| formula | symmetry | method | result |
|---|---|---|---|
| RhNb₈Si₂Sb₄ | I-42m | r2SCAN | average Bader volume of Nb 15.6 Å³; average Bader volume of Rh 20.4 Å³; average Bader volume of Si 15.5 Å³; average Bader volume of Sb 23.9 Å³ |
| Co₃MnY₂ | P6₃/mmc | r2SCAN | average Bader volume of Y 15.2 Å³; average Bader volume of Mn 16.2 Å³; average Bader volume of Co 17.3 Å³ |
| Cu₄Ni₂La | I4/mmm | r2SCAN | average Bader volume of La 18.7 Å³; average Bader volume of Ni 13.3 Å³; average Bader volume of Cu 13.3 Å³ |
| Na₂ThP₂O₈ | C2/c | r2SCAN | average Bader volume of Na 9.1 Å³; average Bader volume of Th 16.8 Å³; average Bader volume of P 2.7 Å³; average Bader volume of O 15.2 Å³ |
| TiPaLiSe₄ | Imma | r²SCAN+rVV10 | average Bader volume of Li 3.9 Å³; average Bader volume of Pa 20.4 Å³; average Bader volume of Ti 11.2 Å³; average Bader volume of Se 33.9 Å³ |
| Ta₂Te | C2/m | r2SCAN | average Bader volume of Ta 17.4 Å³; average Bader volume of Te 26.9 Å³ |
| K2SeBr6 | P4/mnc | r²SCAN+rVV10 | average Bader volume of K 22.4 Å³; average Bader volume of Se 15.6 Å³; average Bader volume of Br 35.9 Å³ |
| Rh₆MnSc | P4/mmm | r2SCAN | average Bader volume of Sc 9.1 Å³; average Bader volume of Mn 9.9 Å³; average Bader volume of Rh 15.9 Å³ |
| V₂HfCeO₆ | P1 | r²SCAN+U | average Bader volume of Ce 17.4 Å³; average Bader volume of Hf 10.5 Å³; average Bader volume of V 8.9 Å³; average Bader volume of O 12.8 Å³ |
| MgNi9In2 | R-3m | r2SCAN | average Bader volume of Mg 5.9 Å³; average Bader volume of Ni 13.0 Å³; average Bader volume of In 16.2 Å³ |
| C14H12ClIN2O4 | P-1 | r²SCAN+rVV10 | average Bader volume of C 9.0 Å³; average Bader volume of H 6.6 Å³; average Bader volume of O 15.8 Å³; average Bader volume of N 12.3 Å³; average Bader volume of I 44.4 Å³; average Bader volume of Cl 28.2 Å³ |
| Mo₂MnS₄ | C2/m | r2SCAN | average Bader volume of Mn 10.9 Å³; average Bader volume of Mo 12.9 Å³; average Bader volume of S 20.8 Å³ |
| Ni₄HoAs₂ | P4₂/mnm | r2SCAN | average Bader volume of Ho 14.7 Å³; average Bader volume of Ni 11.8 Å³; average Bader volume of As 17.1 Å³ |
| CrCaO₃ | P-1 | r²SCAN+U | average Bader volume of Ca 11.6 Å³; average Bader volume of Cr 7.0 Å³; average Bader volume of O 13.2 Å³ |
| C₁₀H₁₀CdCl₂N₂S₂ | Fdd2 | r²SCAN+rVV10 | average Bader volume of N 13.1 Å³; average Bader volume of H 5.5 Å³; average Bader volume of Cd 19.1 Å³; average Bader volume of C 10.8 Å³; average Bader volume of S 29.9 Å³; average Bader volume of Cl 35.6 Å³ |
| C₁₂H₂₂IPSi | P2₁ | r²SCAN+rVV10 | average Bader volume of Si 4.7 Å³; average Bader volume of C 12.8 Å³; average Bader volume of P 6.2 Å³; average Bader volume of H 6.7 Å³; average Bader volume of I 57.6 Å³ |
| ZnCuLa₂ | P4/mmm | r2SCAN | average Bader volume of La 24.9 Å³; average Bader volume of Cu 24.9 Å³; average Bader volume of Zn 26.8 Å³ |
| Be₃ZnRbF₉ | P-6c2 | r2SCAN | average Bader volume of Rb 26.5 Å³; average Bader volume of Zn 8.4 Å³; average Bader volume of Be 1.3 Å³; average Bader volume of F 15.5 Å³ |
| sodium hexahydroxyplatinate(IV) | P-3 | r²SCAN+rVV10 | average Bader volume of Na 8.0 Å³; average Bader volume of Pt 12.7 Å³; average Bader volume of O 15.0 Å³; average Bader volume of H 2.0 Å³ |
| RbHPo | Amm2 | r²SCAN+rVV10 | average Bader volume of Rb 31.1 Å³; average Bader volume of H 8.7 Å³; average Bader volume of Po 56.1 Å³ |
| CsRb2YCl6 | P21/c | r²SCAN+rVV10 | average Bader volume of Cs 38.7 Å³; average Bader volume of Rb 28.8 Å³; average Bader volume of Y 13.9 Å³; average Bader volume of Cl 36.8 Å³ |
| C₂₄H₁₀Cr₂F₄O₁₀P₂ | P-1 | r²SCAN+rVV10 | average Bader volume of Cr 8.2 Å³; average Bader volume of H 6.3 Å³; average Bader volume of C 10.7 Å³; average Bader volume of P 11.9 Å³; average Bader volume of O 19.2 Å³; average Bader volume of F 14.6 Å³ |
| nickel aluminum oxide | Cm | r²SCAN+U | average Bader volume of Ni 8.3 Å³; average Bader volume of Al 3.4 Å³; average Bader volume of O 12.5 Å³ |
| Ba2Pa(SH)S4 | Cmc21 | r²SCAN+rVV10 | average Bader volume of Ba 25.9 Å³; average Bader volume of Pa 19.3 Å³; average Bader volume of H 5.3 Å³; average Bader volume of S 30.4 Å³ |
| AgPdSrSi₂ | I-4m2 | r2SCAN | average Bader volume of Sr 17.6 Å³; average Bader volume of Pd 21.0 Å³; average Bader volume of Ag 19.8 Å³; average Bader volume of Si 18.8 Å³ |
| SnRuSc | I4/mmm | r2SCAN | average Bader volume of Sc 11.8 Å³; average Bader volume of Ru 20.0 Å³; average Bader volume of Sn 29.2 Å³ |
| alpha1-chromium(II) pyrophosphate | C2/c | r²SCAN+U | average Bader volume of Cr 11.8 Å³; average Bader volume of P 2.8 Å³; average Bader volume of O 14.6 Å³ |
| C₁₄H₁₄F₂N₂NiO₁₀S₂ | P-1 | r²SCAN+rVV10 | average Bader volume of N 13.0 Å³; average Bader volume of H 3.6 Å³; average Bader volume of Ni 8.9 Å³; average Bader volume of C 9.7 Å³; average Bader volume of O 16.4 Å³; average Bader volume of S 5.7 Å³ |
| V7Sb3O24 | P1 | r²SCAN+U | average Bader volume of V 7.6 Å³; average Bader volume of Sb 8.7 Å³; average Bader volume of O 17.0 Å³ |
| Sc5HfSb6 | C2/m | r²SCAN+rVV10 | average Bader volume of Sc 12.2 Å³; average Bader volume of Hf 16.0 Å³; average Bader volume of Sb 37.0 Å³ |
| ZnTiMo(PO4)3 | R3c | r²SCAN+U | average Bader volume of Zn 10.3 Å³; average Bader volume of Ti 7.1 Å³; average Bader volume of Mo 12.1 Å³; average Bader volume of P 2.8 Å³; average Bader volume of O 15.3 Å³ |
| Pd₆V₂Nb | C2/m | r2SCAN | average Bader volume of Nb 12.8 Å³; average Bader volume of V 10.5 Å³; average Bader volume of Pd 17.1 Å³ |